monoclinic Sr2AgBiO6 (P2_1/c) / r²SCAN / 11 component of the elastic stiffness tensor in Voigt notation: 145 GPa / 12 component of the elastic stiffness tensor in Voigt notation: 95.8 GPa / 13 component of the elastic stiffness tensor in Voigt notation: 78.2 GPa / 22 component of the elastic stiffness tensor in Voigt notation: 178 GPa / 23 component of the elastic stiffness tensor in Voigt notation: 65.3 GPa / 33 component of the elastic stiffness tensor in Voigt notation: 79.3 GPa
orthorhombic Zr4C2As (Cmcm) / r²SCAN / 44 component of the elastic stiffness tensor in Voigt notation: 96.6 GPa / 55 component of the elastic stiffness tensor in Voigt notation: 118 GPa / 66 component of the elastic stiffness tensor in Voigt notation: 143 GPa